DFT results

Ga2Ca4N (I4_1/amd) by DFT (r2SCAN) → formation energy per atom -0.70 eV atom⁻¹
LiGaSi2O6 (C2/c), Sn on Ga's site by r2SCAN with HSE06 band edges (remark: The perfect crystal gains by a distortion that a defect or a carrier set off in another calculation, so it is probably unstable at 0 K, and these numbers are for the undistorted form) → charge-state transition level (+/-) referenced to the VBM 5.07 eV, charge-state transition level (+/-) under the CBM 1.45 eV
V2OF5 (P1) by r2SCAN+U shifted to the HSE06 gap → direct-transition absorption onset at α = 1 × 10⁴ cm⁻¹ 2.95 eV, calculated energy difference ΔE (absorption onset minus band gap) 0.16 eV, direct-transition absorption onset at α = 10 × 10⁴ cm⁻¹ 3.11 eV, direct-transition absorption coefficient α(589 nm) 0.00 per μm, maximum theoretical PV efficiency for a 0.5-micrometer-thick absorber (direct absorption only) 5.1 %
GaIrLa (Pnma) by DFT (r2SCAN) → unscreened plasma energy of the conduction electrons 3.55 eV, lowest principal unscreened plasma frequency 2.30 eV, lowest volume plasmon energy Ep 13.90 eV, fraction of incident sunlight absorbed by an opaque specimen 41 %, T_vis of a 10 nm film 24 %, spectral width of the hyperbolic regime 0.00 eV
CaSr2Li2Na2Si2N6 (Cm) by HSEsol → calculated band gap 3.19 eV
(0001) AlScO3 surface (R3c) by DFT (r2SCAN) (remark: may be polar) → surface energy per unit area 1.99 J/m²
YF3 (Cmcm), free carriers (electrons) by r2SCAN + SOC → absolute Seebeck coefficient S(T = 900 K) at doping level N = 1e+18 cm⁻³ -724 uV/K, absolute Seebeck coefficient S(T = 900 K) at doping level N = 1e+19 cm⁻³ -526 uV/K, absolute Seebeck coefficient S(T = 900 K) at doping level N = 1e+20 cm⁻³ -332 uV/K, absolute Seebeck coefficient S(T = 900 K) at doping level N = 1e+21 cm⁻³ -166 uV/K
olivine-type ScLiSiO4, absolute temperature 300 K by DFT (r2SCAN) → phonon frequency at 50% of cumulative κ_lat (grain size 100 nm) 99 1/cm, phonon frequency at 90% of cumulative κ_lat (grain size 100 nm) 275 1/cm
CsCl-type SrTe (Pm-3m) by r2SCAN+rVV10 shifted to the HSE06 gap → refractive index extrapolated to infinite wavelength 2.66, ε∞ 7.06, index of refraction at 589 nm 3.09, direct-transition absorption onset at α = 1 × 10⁴ cm⁻¹ 2.19 eV, calculated energy difference ΔE (absorption onset minus band gap) 1.13 eV, direct-transition absorption onset at α = 10 × 10⁴ cm⁻¹ 2.43 eV; vs measured: SrTe (Fm-3m): refractive index 2.41 (at 589 nm)
Hf2CTe (R3m) by DFT (r2SCAN) → absorption cross section per unit volume of a small sphere in water from 400 to 700 nm 14 μm²/μm³, absorption cross section per unit volume of a small sphere in water from 700 to 1350 nm 5.6 μm²/μm³
GaMgAsO (Pca2_1) by DFT (PBEsol) (remark: doubtful) → average ε∞ 8.822, orientationally averaged refractive index in the long-wavelength limit 2.970
RuBa2O2Se2 (C2/m), absolute temperature 300 K by DFT (r2SCAN) → phonon frequency at 50% of cumulative κ_lat (grain size 100 nm) 63 1/cm, phonon frequency at 90% of cumulative κ_lat (grain size 100 nm) 325 1/cm
(1 1 0) GeSe2 surface (Ibam), top layer Se, then Se and 2 Ge by r2SCAN+rVV10 → direction-averaged surface stress (tensile positive) -0.1 N/m
MoW2Se2S4 (P3m1) by r2SCAN+rVV10 → calculated direct gap Eg^dir 0.76 eV, calculated band gap with SOC 0.53 eV
Ti2VRu3 (P4/mmm) by DFT (r2SCAN) → EFG tensor eigenvalue Vzz for Ti 0.02 ×10²¹ V/m², EFG tensor eigenvalue Vzz for V -2.10 ×10²¹ V/m², ηQ(V) 0.40, magnitude of the V quadrupole coupling constant 2.63 MHz, highest ν_NQR(V) 0.555 MHz
Ga2ZnIr2 (P4/mbm) by DFT (r2SCAN) → intraband plasma frequency 5.35 eV, r.m.s. Fermi speed 7.87 ×10⁵ m/s, product of resistivity and mean free path 14.0 ×10⁻¹⁶ Ω m², smallest principal plasma frequency 4.73 eV, largest principal plasma frequency 5.63 eV, ρ0λ along the best axis 13.3 ×10⁻¹⁶ Ω m²
ZrSi on InP(110) by DFT (r2SCAN) → specific interfacial energy 0.60 J/m²
Ca3BaF8 (Pm-3m) by DFT (r2SCAN) → slope of Eg versus pressure 40.2 meV/GPa, calculated band-gap deformation potential dE_g/d ln V -3.20 eV, calculated rate of change of the minimum vertical gap with the natural logarithm of volume -4.83 eV, modulus of hydrostatic compression 79.6 GPa
Ga2AuPt3Mg4 (C2), (001) biaxial strain, ε = +2% by DFT (r2SCAN) → wavenumber of the lowest-lying optical phonon at the Brillouin zone centre (negative if imaginary) 49.27 1/cm
PtNb2Ti (P4_2/mmc) by DFT (PBEsol) → wavenumber of the lowest-lying optical phonon at the Brillouin zone centre (negative if imaginary) 89.78 1/cm, ab-plane electron-phonon resistivity at room temperature 50.07 μΩ-cm, c-axis ρe-ph at room temperature 27.35 μΩ-cm, electron-phonon coupling constant λ 0.391, 300 K electron mean free path 4.279 nm
a-Hf0.62Al0.22Si0.08Zr0.08O1.89 by r2SCAN+rVV10 (remark: a learned potential made the glass; this method failed its lab check; its conductivities tend to be low) → 100 K thermal conductivity by the Allen-Feldman (AF) method 0.369 W/(m K), 150 K thermal conductivity by the Allen-Feldman (AF) method 0.522 W/(m K), 200 K thermal conductivity by the Allen-Feldman (AF) method 0.642 W/(m K), 250 K thermal conductivity by the Allen-Feldman (AF) method 0.732 W/(m K), 400 K thermal conductivity by the Allen-Feldman (AF) method 0.882 W/(m K), 500 K thermal conductivity by the Allen-Feldman (AF) method 0.929 W/(m K)
C14H14Cl2HgN2O (P-1) by TASK (remark: doubtful) → electron band mass 5.16 mₑ
rhombohedral GeTe(11-20) on top of cubic LaAlO3(110) by r2SCAN+rVV10 with HSE06 band edges → barrier height for holes going from GeTe to LaAlO3 3.49 eV, barrier height for electrons going from LaAlO3 to GeTe -0.670 eV
Zr3GeO8 (P-43m) by hybrid DFT (HSE06) → calculated band gap 5.70 eV
URbCsCl6 (P-31c) by r2SCAN+U → formation energy per atom -2.22 eV atom⁻¹
PtSr2As2 (C2/m) by r2SCAN+rVV10 → shear modulus G 33.2 GPa, modulus of elasticity 84.3 GPa, Poisson ratio (ν) 0.27, crystal density 6.78 g cm⁻³, modulus of hydrostatic compression 60.5 GPa, AU 0.31
ZnPtEr (Pnma) by DFT (r2SCAN) → absorptive part of the interband relative permittivity at 3 eV 11, absorptive part of the interband relative permittivity at 5 eV 6.0
Zn4Cu8Y (I4/mmm) by DFT (r2SCAN) → absorptive part of the interband relative permittivity at 3 eV 8.7, absorptive part of the interband relative permittivity at 5 eV 5.7
Pt3Se2 (R32) by DFT (r2SCAN) → real permittivity ε′ at 633 nm -5.3, imaginary dielectric function ε2(633 nm) 21
PdRhNi6 (P4/mmm) by DFT (r2SCAN) → distance between nearest nickel atoms 2.53 angstrom, first-neighbor distance r(Ni–Rh) 2.53 angstrom, first-neighbor distance r(Ni–Pd) 2.54 angstrom
(0 0 1) Rh2ScSi2 surface (I4/mmm), top layer a half layer of Sc, then Si by DFT (r2SCAN) → direction-averaged surface stress (tensile positive) 0.2 N/m
InLi2NaBr6 (R3) by r2SCAN+rVV10 → EFG tensor eigenvalue Vzz for Na 0.096 ×10²¹ V/m², ηQ(Na) 0.00, magnitude of the Na quadrupole coupling constant 0.240 MHz, highest ν_NQR(Na) 0.120 MHz, EFG tensor eigenvalue Vzz for In 0.041 ×10²¹ V/m², ηQ(In) 0.00